A S vacancy (V_S) in orpiment (arsenic trisulfide) (crystallographic site 4e at (0.39, 0.62, 0.9), synthesis conditions most favoring the defect) was studied in r²SCAN+rVV10 with HSE06 band edges (remark: further charges may be stable), where its ΔEf(q = +2) with the Fermi energy at the VBM equals -0.19 eV, its ΔEf(q = +1) with the Fermi energy at the VBM equals 0.59 eV, its ΔEf(q = 0) with the Fermi energy at the VBM equals 0.72 eV, its ΔEf(q = -1) with the Fermi energy at the VBM equals 3.04 eV and its ΔEf(q = -2) with the Fermi energy at the VBM equals 5.17 eV. Within DFT-HSE06, monoclinic IrMgO4 (P21/c) is found to have an ion-clamped dielectric constant of 11.8, a RI of 3.43, a double refraction of 1.389, an optical reflectivity at photon energies below Eg of 0.301 and an electronic polarizability αe of 12.1 Å³ per formula unit. Fe2VAl (Fm-3m) (at 300 K) was studied in DFT-r2SCAN, where its κL equals 90 W m-1 K-1, its κ_lat without phonon-isotope scattering equals 97 W m-1 K-1, its lattice thermal conductivity at a grain size of 100 nm equals 48 W m-1 K-1, its phononic thermal diffusivity equals 29 mm²/s, its volumetric specific heat at constant volume equals 3.10 MJ/(m³ K) and its heat-capacity-weighted relative anharmonic linewidth (% of phonon frequency) equals 0.16. In the lab, it shows a thermal conductivity of 27 W/(m K) (298 K). tetragonal GaHfSc2 (P4/mmm) was studied in r²SCAN+SOC, where its volume per atom equals 21 Å³/atom. Within DFT-r2SCAN, Fe3Ni (P4/mmm) is found to have an unscreened free-carrier plasma energy ħω_p of 6.44 eV, a minimum principal-axis bare plasma energy ħω_p,min of 6.27 eV, an energy of the lowest plasmon mode of 8.77 eV, a LSPR quality factor −ε′/ε″ (λ = 633 nm) of 0.23, a solar absorptance αs (opaque) of 34 % and a visible light transmission (VLT) through a 10 nm film of 24 %. Within DFT-r2SCAN, tetragonal Pt5Pd2Sc (I4/mmm) is found to have a real part of the dielectric function at 633 nm of -13 and a dielectric loss factor ε″ at 633 nm wavelength of 31. Within DFT-r2SCAN, tetragonal Cu2Pd5Ta (I4/mmm) is found to have a shear modulus of 75.1 GPa, a modulus of elasticity of 200 GPa, a Poisson's ratio of 0.33, a crystal density of 12.2 g/cm3, a bulk modulus under hydrostatic loading of 194 GPa and a universal anisotropy factor AU of 0.69. TiNbGa6 (P4/mmm) was studied in DFT-r2SCAN, where its shear modulus equals 94.7 GPa, its modulus of elasticity equals 227 GPa, its Poisson's ratio equals 0.20, its crystal density equals 7.46 g/cm3, its bulk modulus under hydrostatic loading equals 125 GPa and its universal anisotropy factor AU equals 0.19. Within DFT-PBEsol, Sn substituting for Rh in a sheet of RhSbS3 (1 in 8) (remark: doubtful) is found to have a WF of 4.9 eV. The (110) facet of tetragonal Al3CuAg (I4mm) (4.0 Å thick film) was studied in DFT-HSE06 (remark: doubtful), where its density of electronic states g(E) within roughly 0.2 eV on either side of the Fermi level equals 0.349 states/eV per atom. Within DFT-r2SCAN, rhombohedral CuSb3P6O24 (R3) is found to have an electric field gradient Vzz at Cu of -0.155 ×10²¹ V/m², an EFG asymmetry parameter η at the Cu site of 0.00, a magnitude of CQ(Cu) of 0.827 MHz and a highest NQR transition frequency for Cu of 0.413 MHz. VFeIrZn (F-43m) was studied in DFT-r2SCAN, where its reflectivity at 450 nm equals 58 %, its reflectivity at 550 nm equals 58 %, its reflectivity at 633 nm equals 58 % and its reflectivity at 650 nm equals 58 %.